{"formula": "Ta4MoRh", "sg": "P4/mmm", "xc": "r2SCAN", "unscreened Drude plasma energy [eV]": 5.24, "lowest of the three principal unscreened plasma energies [eV]": 4.14, "position of the lowest plasmon resonance [eV]": 21.97, "plasmonic FOM (−Re ε/Im ε) at 633 nm": 0.25, "solar absorptivity of the opaque material [%]": 36, "daylight transmittance of a 10 nm film [%]": 18}
{"formula": "La2NiRhZn4", "sg": "Amm2", "xc": "r2SCAN", "unscreened Drude plasma energy [eV]": 3.95, "lowest of the three principal unscreened plasma energies [eV]": 3.14, "position of the lowest plasmon resonance [eV]": 12.12, "solar absorptivity of the opaque material [%]": 42, "daylight transmittance of a 10 nm film [%]": 22, "width of the hyperbolic frequency range [eV]": 0.00}
{"formula": "Ba3Ag4Al7", "sg": "C2/m", "xc": "r2SCAN", "unscreened Drude plasma energy [eV]": 3.05, "lowest of the three principal unscreened plasma energies [eV]": 2.12, "position of the lowest plasmon resonance [eV]": 10.60, "plasmonic FOM (−Re ε/Im ε) at 633 nm": 0.14, "solar absorptivity of the opaque material [%]": 39, "daylight transmittance of a 10 nm film [%]": 24}
{"formula": "Mg3ZnIn2", "sg": "P4/mmm", "xc": "r2SCAN", "unscreened Drude plasma energy [eV]": 9.13, "lowest of the three principal unscreened plasma energies [eV]": 8.74, "position of the lowest plasmon resonance [eV]": 11.55, "plasmonic FOM (−Re ε/Im ε) at 633 nm": 0.89, "solar absorptivity of the opaque material [%]": 16, "daylight transmittance of a 10 nm film [%]": 13}
{"formula": "RbLi2Au2Sb2", "sg": "R-3m", "xc": "r2SCAN+rVV10", "unscreened Drude plasma energy [eV]": 3.78, "lowest of the three principal unscreened plasma energies [eV]": 0.24, "position of the lowest plasmon resonance [eV]": 11.00, "plasmonic FOM (−Re ε/Im ε) at 633 nm": 0.01, "solar absorptivity of the opaque material [%]": 57, "daylight transmittance of a 10 nm film [%]": 53}
{"formula": "Ba2Sc2Sb2As", "sg": "I4/mmm", "xc": "r2SCAN+rVV10", "unscreened Drude plasma energy [eV]": 1.94, "lowest of the three principal unscreened plasma energies [eV]": 1.20, "position of the lowest plasmon resonance [eV]": 10.43, "solar absorptivity of the opaque material [%]": 63, "daylight transmittance of a 10 nm film [%]": 37, "width of the hyperbolic frequency range [eV]": 0.00}
{"formula": "Ba2CaAu4Sn3", "sg": "P-4m2", "xc": "r2SCAN", "unscreened Drude plasma energy [eV]": 3.54, "lowest of the three principal unscreened plasma energies [eV]": 2.97, "position of the lowest plasmon resonance [eV]": 10.75, "solar absorptivity of the opaque material [%]": 45, "daylight transmittance of a 10 nm film [%]": 27, "width of the hyperbolic frequency range [eV]": 0.00}
{"formula": "YPd3S4", "sg": "Pm-3n", "xc": "r2SCAN", "unscreened Drude plasma energy [eV]": 2.53, "position of the lowest plasmon resonance [eV]": 19.57, "solar absorptivity of the opaque material [%]": 62, "daylight transmittance of a 10 nm film [%]": 35, "mean imaginary part of the interband dielectric function from 800 to 2500 nm": 7.4}
{"formula": "Pd2PtCu", "sg": "Cmmm", "xc": "r2SCAN", "unscreened Drude plasma energy [eV]": 6.81, "lowest of the three principal unscreened plasma energies [eV]": 6.31, "plasmonic FOM (−Re ε/Im ε) at 633 nm": 0.93, "solar absorptivity of the opaque material [%]": 23, "daylight transmittance of a 10 nm film [%]": 24, "width of the hyperbolic frequency range [eV]": 0.00}
{"formula": "Ca3IrGe3", "sg": "Cmcm", "xc": "r2SCAN", "unscreened Drude plasma energy [eV]": 2.90, "lowest of the three principal unscreened plasma energies [eV]": 1.55, "position of the lowest plasmon resonance [eV]": 14.94, "solar absorptivity of the opaque material [%]": 54, "daylight transmittance of a 10 nm film [%]": 26, "width of the hyperbolic frequency range [eV]": 0.09}
{"formula": "LaSc2MgPt2", "sg": "P-3m1", "xc": "r2SCAN", "unscreened Drude plasma energy [eV]": 3.44, "lowest of the three principal unscreened plasma energies [eV]": 3.36, "position of the lowest plasmon resonance [eV]": 12.12, "plasmonic FOM (−Re ε/Im ε) at 633 nm": 0.13, "solar absorptivity of the opaque material [%]": 44, "daylight transmittance of a 10 nm film [%]": 31}
{"formula": "Sc2CuAg", "sg": "Fm-3m", "xc": "r2SCAN", "unscreened Drude plasma energy [eV]": 5.36, "position of the lowest plasmon resonance [eV]": 4.15, "optical transparency window width ΔE above the plasmon [eV]": 0.00, "plasmonic FOM (−Re ε/Im ε) at 633 nm": 0.41, "solar absorptivity of the opaque material [%]": 41, "daylight transmittance of a 10 nm film [%]": 55}
{"formula": "Zr2W2C3", "sg": "C2/m", "xc": "r2SCAN", "unscreened Drude plasma energy [eV]": 4.27, "lowest of the three principal unscreened plasma energies [eV]": 3.82, "position of the lowest plasmon resonance [eV]": 21.86, "solar absorptivity of the opaque material [%]": 47, "daylight transmittance of a 10 nm film [%]": 26, "width of the hyperbolic frequency range [eV]": 0.00}
{"formula": "CaLa2Pd3", "sg": "P4/mmm", "xc": "r2SCAN", "unscreened Drude plasma energy [eV]": 4.68, "lowest of the three principal unscreened plasma energies [eV]": 4.60, "position of the lowest plasmon resonance [eV]": 10.80, "plasmonic FOM (−Re ε/Im ε) at 633 nm": 0.15, "solar absorptivity of the opaque material [%]": 45, "daylight transmittance of a 10 nm film [%]": 30}
{"formula": "RuRh6Pt", "sg": "P4/mmm", "xc": "r2SCAN", "unscreened Drude plasma energy [eV]": 7.67, "lowest of the three principal unscreened plasma energies [eV]": 6.81, "position of the lowest plasmon resonance [eV]": 9.06, "plasmonic FOM (−Re ε/Im ε) at 633 nm": 1.1, "solar absorptivity of the opaque material [%]": 17, "daylight transmittance of a 10 nm film [%]": 10}
{"formula": "Mg4AgAu5", "sg": "P4/mmm", "xc": "r2SCAN", "unscreened Drude plasma energy [eV]": 7.90, "lowest of the three principal unscreened plasma energies [eV]": 7.69, "plasmonic FOM (−Re ε/Im ε) at 633 nm": 2.2, "solar absorptivity of the opaque material [%]": 15, "daylight transmittance of a 10 nm film [%]": 28, "width of the hyperbolic frequency range [eV]": 0.00}
{"formula": "Zr2AlN MAX phase", "xc": "r2SCAN", "unscreened Drude plasma energy [eV]": 4.08, "lowest of the three principal unscreened plasma energies [eV]": 3.68, "position of the lowest plasmon resonance [eV]": 15.02, "solar absorptivity of the opaque material [%]": 46, "daylight transmittance of a 10 nm film [%]": 21, "width of the hyperbolic frequency range [eV]": 0.00}
{"formula": "PtIn5", "sg": "P21/m", "xc": "r2SCAN", "unscreened Drude plasma energy [eV]": 5.65, "lowest of the three principal unscreened plasma energies [eV]": 4.93, "position of the lowest plasmon resonance [eV]": 11.85, "plasmonic FOM (−Re ε/Im ε) at 633 nm": 0.90, "solar absorptivity of the opaque material [%]": 22, "daylight transmittance of a 10 nm film [%]": 16}
{"formula": "Ba3Mg2In9", "sg": "Immm", "xc": "r2SCAN", "unscreened Drude plasma energy [eV]": 3.40, "lowest of the three principal unscreened plasma energies [eV]": 2.88, "position of the lowest plasmon resonance [eV]": 10.74, "plasmonic FOM (−Re ε/Im ε) at 633 nm": 0.23, "solar absorptivity of the opaque material [%]": 37, "daylight transmittance of a 10 nm film [%]": 17}
{"formula": "SrCa3Ir", "sg": "C2/m", "xc": "r2SCAN", "unscreened Drude plasma energy [eV]": 2.64, "lowest of the three principal unscreened plasma energies [eV]": 2.46, "position of the lowest plasmon resonance [eV]": 8.81, "plasmonic FOM (−Re ε/Im ε) at 633 nm": 0.64, "solar absorptivity of the opaque material [%]": 42, "daylight transmittance of a 10 nm film [%]": 50}
{"formula": "MgPd3Au2", "sg": "P-62m", "xc": "r2SCAN", "unscreened Drude plasma energy [eV]": 5.59, "lowest of the three principal unscreened plasma energies [eV]": 5.41, "plasmonic FOM (−Re ε/Im ε) at 633 nm": 0.36, "solar absorptivity of the opaque material [%]": 35, "daylight transmittance of a 10 nm film [%]": 28, "width of the hyperbolic frequency range [eV]": 0.00}
{"formula": "ScCoPdGa", "sg": "F-43m", "xc": "r2SCAN", "unscreened Drude plasma energy [eV]": 4.08, "position of the lowest plasmon resonance [eV]": 14.26, "plasmonic FOM (−Re ε/Im ε) at 633 nm": 0.01, "solar absorptivity of the opaque material [%]": 45, "daylight transmittance of a 10 nm film [%]": 28, "mean imaginary part of the interband dielectric function from 800 to 2500 nm": 27}
{"formula": "Pd4Au5Bi", "sg": "C2/m", "xc": "r2SCAN", "unscreened Drude plasma energy [eV]": 4.33, "lowest of the three principal unscreened plasma energies [eV]": 4.04, "plasmonic FOM (−Re ε/Im ε) at 633 nm": 0.52, "solar absorptivity of the opaque material [%]": 34, "daylight transmittance of a 10 nm film [%]": 26, "width of the hyperbolic frequency range [eV]": 0.00}
{"formula": "La2Au4ZnGa3", "sg": "P-4m2", "xc": "r2SCAN", "unscreened Drude plasma energy [eV]": 4.28, "lowest of the three principal unscreened plasma energies [eV]": 2.99, "position of the lowest plasmon resonance [eV]": 11.45, "plasmonic FOM (−Re ε/Im ε) at 633 nm": 0.35, "solar absorptivity of the opaque material [%]": 37, "daylight transmittance of a 10 nm film [%]": 30}